## RuPd4Zn5 (P4/mmm, tetragonal)
r²SCAN results
calculated density: 10.23 g/cm³
average nearest-neighbor distance: 2.607 Å
cell length a: 3.047 Å
cell parameter along the c axis: 14.92 Å
average distance from the Ru site to its 8 nearest neighbors: 2.594 Å

## a-Te76Sb17Ge7
r²SCAN+rVV10 results
remark: a learned potential made the glass
mass density (ρ): 5.767 g/cm³
Young modulus: 20.983 GPa
average CN: 2.510
average bond length: 2.832 Å
formation energy per atom: 0.053 eV per atom

## PbCd2Se3 (P21/m, monoclinic)
GGA-PBEsol results
calculated density: 7.490 g/cm³
average nearest-neighbor distance: 2.716 Å
cell length a: 7.075 Å
lattice parameter b: 3.993 Å
cell parameter along the c axis: 10.63 Å
β (conventional cell): 98.89 °

## LaFeOsSi2 (I-4m2, tetragonal)
r²SCAN results
calculated density: 8.42 g/cm³
energy relative to competing phases: 35 meV atom⁻¹
cohesive energy per atom: 5.82 eV per atom
D(EF): 0.50 per eV per atom